First-principles data

Task: estimate the r2SCAN result for BBiO4Sr (P21/c).
Answer: hole mass (at 11° from c) 0.96 m_e, hole mass (at 11° from the normal to the bc plane) 6.8 m_e and hole mass (along b) 8.3 m_e

Q: What does r2SCAN+U+rVV10 give for KCuVBr5 (C2/c)?
A: The magnetisation is 0.11 T.

Q: What does rev-vdW-DF2 give for α-cadmium sulfate?
A: The density is 4.67 g/cm³ and the energy above competing phases is -87 meV/atom.
Measurements on CdSO4 (Pmn21) find a density of 4.691 g/cm³ (given as specific gravity).

Q: What does r2SCAN+rVV10 give for Mg3Si4O10(OH)2 (P-1) (at 300 K)?
A: The median free path (heat carriers) is 26 nm and the median speed (heat carriers) is 4.4 km/s.

Task: estimate the r2SCAN with HSE06 band edges result for the O_{i} defect in CaO21P6Ta2 (C2/m) (growth conditions giving the lowest defect formation energy).
Answer: formation energy with Fermi level in mid gap 2.02 eV

Task: estimate the r2SCAN+U+rVV10 result for Cl6CuK2Pb (P21/c).
Answer: formation energy -1.51 eV/atom

Q: What does r2SCAN give for Bi(SO3)F (P21/m) (remark: elastically unstable)?
A: The elastic constant (C46) is -7.1 GPa.

Q: What does PET-OMat-S (machine-learned potential) give for Al5IrNi2Rh2 (P4/mmm)?
A: The bulk modulus is 183 GPa.

Q: What does r2SCAN give for MgO4PtZn (Imma)?
A: The volume is 11.0 Å³/atom.

Q: What does r2SCAN+rVV10 give for C12H19Ga (P-1)?
A: The distance to the next valence band is 0.06 eV.

Q: What does LDA give for Mg6S5Te (C2)?
A: The mean electron effective mass is 0.22 m_e.

Task: estimate the r2SCAN result for Hf2V3Co (R-3m).
Answer: highest phonon energy 41 meV